Simulation summary

r²SCAN+rVV10 run on amorphous Al56Ta25Sr19 oxide (remark: a learned potential made the glass) finished: density = 4.932 g/cc, E-modulus = 102.126 GPa, mean cation coordination number = 5.293, mean nearest-neighbour bond distance = 2.052 Å, energy of formation ΔEf = -3.208 eV atom⁻¹
r2SCAN meta-GGA run on Nb3Ru4Ag [I4/mmm] finished: density = 10.50 g/cc, average nearest-neighbour interatomic distance = 2.663 Å, cell length a = 4.458 Å, unit-cell edge length c = 12.58 Å, mean distance between the silver site and the 14 closest atoms = 2.921 Å
r2SCAN meta-GGA run on FeAl2O4 [Fd-3m] finished: density = 4.29 g/cc, formation energy ΔEcp relative to the most competing phases = 49 meV per atom, cohesion energy = 6.04 eV atom⁻¹ [measured: density = 4.3 g/cm³ (cubic, 298 K)]
r²SCAN+rVV10 run on a-Al-Ge-O (cation ratio Al:Ge = 50:50) (remark: a learned potential made the glass) finished: density = 3.84 g/cc
r²SCAN+rVV10 run on a-Al20.1Hf17.1O59.7N3.1 (remark: a learned potential made the glass) finished: density = 6.54 g/cc
r²SCAN+U run on CoNbF6 [P-1] finished: density = 3.99 g/cc, formation energy ΔEcp relative to the most competing phases = 39 meV per atom
r2SCAN meta-GGA run on Sn6C5Si5 [P3m1] finished: density = 5.178 g/cc, average nearest-neighbour interatomic distance = 2.181 Å, cell length a = 3.685 Å, unit-cell edge length c = 24.90 Å, mean distance between the carbon site and the 4 closest atoms = 2.206 Å
r2SCAN meta-GGA run on MoAs2 [C2/m] finished: density = 8.02 g/cc, formation energy ΔEcp relative to the most competing phases = -18 meV per atom, cohesion energy = 4.06 eV atom⁻¹, density of states at the Fermi energy = 0.32 per eV per atom
r2SCAN meta-GGA run on HfAlBO5 [P212121] finished: density = 6.90 g/cc, formation energy ΔEcp relative to the most competing phases = 98 meV per atom, cohesion energy = 6.97 eV atom⁻¹
r2SCAN meta-GGA run on MnMg6S8 [Fm-3m] finished: density = 2.76 g/cc, formation energy ΔEcp relative to the most competing phases = 14 meV per atom, cohesion energy = 3.96 eV atom⁻¹
r2SCAN meta-GGA run on Sn2CdMgP4 [I-4] finished: density = 4.10 g/cc, formation energy ΔEcp relative to the most competing phases = -1 meV per atom, cohesion energy = 3.15 eV atom⁻¹
HSE06 hybrid DFT run on LaMnAsO6 [P312] finished: density = 5.546 g/cc, average nearest-neighbour interatomic distance = 1.900 Å, cell length a = 4.922 Å, unit-cell edge length c = 5.205 Å, mean distance between the arsenic site and the 6 closest atoms = 1.825 Å
r²SCAN+rVV10 run on amorphous B54Si46 oxide (remark: a learned potential made the glass) finished: density = 1.969 g/cc, E-modulus = 33.271 GPa, mean cation coordination number = 3.450, mean nearest-neighbour bond distance = 1.501 Å, energy of formation ΔEf = -2.740 eV atom⁻¹
r²SCAN+rVV10 run on amorphous indium-germanium-tellurium-sulfur (10 at.% In, 28 at.% Ge, 34 at.% Te and 28 at.% S) (remark: a learned potential made the glass) finished: density = 4.752 g/cc, E-modulus = 25.963 GPa, ⟨CN⟩ = 2.923, mean nearest-neighbour bond distance = 2.556 Å, energy of formation ΔEf = -0.167 eV atom⁻¹
r2SCAN meta-GGA run on Zn2WO5 [P-1], no spin finished: density = 6.86 g/cc, cohesion energy = 5.09 eV atom⁻¹
r2SCAN meta-GGA run on Gd2EuTe4 [Pnma] finished: density = 6.67 g/cc, formation energy ΔEcp relative to the most competing phases = 13 meV per atom, cohesion energy = 4.49 eV atom⁻¹
OFR2 run on Fe11Si5 [Pm-3m] finished: density = 7.50 g/cc, density of states at the Fermi energy = 0.87 per eV per atom
r²SCAN+rVV10 run on a-HZO (Hf:Zr = 93:7) (remark: a learned potential made the glass) finished: density = 9.265 g/cc, E-modulus = 149.279 GPa, mean cation coordination number = 6.540, mean nearest-neighbour bond distance = 2.111 Å, energy of formation ΔEf = -3.724 eV atom⁻¹
r2SCAN meta-GGA run on TiNi4Al3 [R-3m] finished: density = 6.22 g/cc, formation energy ΔEcp relative to the most competing phases = 19 meV per atom, cohesion energy = 4.90 eV atom⁻¹, density of states at the Fermi energy = 0.53 per eV per atom
vdW-DF-cx run on ordered In0.5Al0.5S [P3m1] finished: density = 3.29 g/cc, formation energy ΔEcp relative to the most competing phases = 150 meV per atom
r2SCAN meta-GGA run on PbMg3Ti4O12 [R-3] finished: density = 4.64 g/cc, formation energy ΔEcp relative to the most competing phases = 12 meV per atom, cohesion energy = 6.09 eV atom⁻¹
r²SCAN+rVV10 run on a-Al23.6Zr10.9Hf7.6O29N29 (remark: a learned potential made the glass) finished: density = 5.29 g/cc
r²SCAN+rVV10 run on ZrPd2BiS6 [Pm] finished: density = 5.45 g/cc, formation energy ΔEcp relative to the most competing phases = 65 meV per atom, cohesion energy = 4.38 eV atom⁻¹
DFT (PBEsol) run on Ni2CoRu5 [I4/mmm] finished: density = 11.49 g/cc, average nearest-neighbour interatomic distance = 2.590 Å, cell length a = 5.191 Å, unit-cell edge length c = 7.308 Å, mean distance between the ruthenium site and the 12 closest atoms = 2.592 Å
r2SCAN meta-GGA run on ReCoN2 [Pmm2] finished: density = 10.58 g/cc, cohesion energy = 5.49 eV atom⁻¹, density of states at the Fermi energy = 0.196 per eV per atom
r2SCAN meta-GGA run on Ni2TcNb5B6 [Cm] finished: density = 8.03 g/cc, formation energy ΔEcp relative to the most competing phases = 48 meV per atom, cohesion energy = 6.73 eV atom⁻¹, density of states at the Fermi energy = 0.42 per eV per atom
r²SCAN+rVV10 run on amorphous Sn15As13Ge7Se65 (remark: a learned potential made the glass) finished: density = 4.707 g/cc, E-modulus = 17.579 GPa, ⟨CN⟩ = 2.597, mean nearest-neighbour bond distance = 2.490 Å, energy of formation ΔEf = -0.181 eV atom⁻¹
r2SCAN meta-GGA run on Rh3MnLa2Sb4 [P-4m2] finished: density = 8.43 g/cc
r2SCAN meta-GGA run on ZnRh5Ni4 [P4/mmm] finished: density = 10.84 g/cc, average nearest-neighbour interatomic distance = 2.524 Å, cell length a = 3.011 Å, unit-cell edge length c = 13.77 Å, mean distance between the nickel site and the 8 closest atoms = 2.521 Å
r2SCAN meta-GGA run on Ga3Pt2La2Ge3 [C2] finished: density = 9.054 g/cc, average nearest-neighbour interatomic distance = 2.637 Å, cell length a = 6.295 Å, b = 10.13 Å, unit-cell edge length c = 6.298 Å, conventional unit-cell parameter β = 90.38 °
r2SCAN meta-GGA run on Al2Ca3Si3S12 [Ia-3d] finished: density = 2.64 g/cc, formation energy ΔEcp relative to the most competing phases = 76 meV per atom, cohesion energy = 4.49 eV atom⁻¹
r²SCAN+rVV10 run on FeSnSe3 [P21/m] finished: density = 5.62 g/cc, formation energy ΔEcp relative to the most competing phases = 28 meV per atom, cohesion energy = 3.70 eV atom⁻¹, density of states at the Fermi energy = 0.09 per eV per atom